First-principles data

compound & symmetry & system & theory & remark & result \\
\hline
Hf3WC4 & C2/m & - & r2SCAN+SOC & doubtful: it includes the strain energy of another functional's geometry & ΔE_f -0.85 eV atom⁻¹ \\
Sr2TbPaO6 & P21/c & - & r²SCAN & - & average volume per atom 15.7 Å3/atom \\
Sc9In3O2 & P-3m1 & - & r²SCAN & - & 2p-projected electron count per O site in the occupied bands 5.0; mean energy of the filled oxygen 2p states measured from the Fermi level -6.86 eV \\
Mg3Hf3Cu3ZnIn2 & Imm2 & - & r²SCAN & - & average volume per atom 17.8 Å3/atom \\
CoRh6Pt & C2/m & - & r²SCAN & - & plasma frequency ω_p 3.85 eV; Fermi velocity v_F (rms) 2.50 ×10⁵ m/s; ρ_0λ product 9.41 ×10⁻¹⁶ Ω m²; ω_p,min 3.58 eV; Drude plasma energy (maximum over directions) 4.08 eV; ρλ product along the best axis 8.66 ×10⁻¹⁶ Ω m² \\
PtZn3 & Pmm2 & - & HSE12s & - & average volume per atom 14.5 Å3/atom \\
DyNiBi & F-43m & (100) surface, ending in half a plane of Ni over DyBi, from the bulk band edges & r²SCAN & 4f levels left out & surface ionization energy 3.67 eV \\
Ta2Co3Ru & P63/mmc & - & r2SCAN+SOC & - & Ta orbital moment for magnetization along the c axis -0.002 μ_B; Co orbital moment for magnetization along the c axis 0.096 μ_B; Co orbital magnetic moment (spin quantization axis along [120]) 0.104 μ_B \\
BaLaAuS3 & Cmcm & - & HSE & - & theoretical E_g (direct) 2.74 eV; theoretical E_g (with SOC) 2.51 eV; theoretical spin-orbit-corrected direct band-gap energy 2.69 eV \\
RaNiO2 & Cmcm & - & r2SCAN+U shifted to the HSE06 gap & - & static refractive index n(0) 2.12; high-frequency relative permittivity 4.51; refractive index n (λ = 589 nm) 2.22; birefringence in the long-wavelength limit 0.189; birefringence at 589 nm 0.271; E_onset (direct absorption, α = 1/μm) 2.70 eV \\
GaSi2PO2N4 & P1 & - & r²SCAN & - & crystallographic density D_x 3.35 g cm⁻³; E_hull (compound itself excluded from the hull) 3 meV atom⁻¹; cohesive energy 5.50 eV atom⁻¹ \\
Fr2AgBiBr5Cl & I4mm & - & r2SCAN+D3(BJ)-ATM & doubtful & direction-averaged hole mass m_h (harmonic mean) 0.391 m₀ \\